Computed values

Q: What does r2SCAN give for Sr2SiP4 (space group I-42d, tetragonal)?
A: The heat of formation is -0.90 eV per atom.

Q: What does PBE give for HfTa2V6 intermetallic (space group Imma, orthorhombic)?
A: The K_0 is 176 GPa.

Q: What does r2SCAN give for CdGeS3 (space group I-42d, tetragonal)?
A: The density is 3.78 g/cm^3, the decomposition energy (negative if stable) is 19 meV per atom and the atomization energy per atom is 3.31 eV per atom.

Task: estimate the r2SCAN result for HfTa3C4 (hafnium tantalum carbide) (space group Pm-3m, cubic).
Answer: density 14.02 g/cm^3, decomposition energy (negative if stable) 10 meV per atom, atomization energy per atom 8.39 eV per atom and total density of states (TDOS) at E_F 0.27 per eV per atom

Task: estimate the PBE result for alpha-LiAlO2 (space group R-3m) (+1.6% biaxial strain in the (11-20) plane, other dimensions held).
Answer: strain energy per atom 4.395 meV per atom and average of the two in-plane principal stresses (tension taken as positive) 5.135 GPa

Task: estimate the PBEsol with the coupling to phonons result for Lu2IrPt intermetallic (space group Fm-3m, cubic).
Answer: Sommerfeld coefficient 5.60 mJ/(mol K²)

Q: What does HSE06+D3(BJ) give for Al3PAs2 (space group P3m1)?
A: The calculated VBM–CBM gap is 2.07 eV.

Q: What does HSE06 give for LiAg3I4 (lithium silver iodide) (space group P-43m, cubic)?
A: The calculated VBM–CBM gap is 3.09 eV.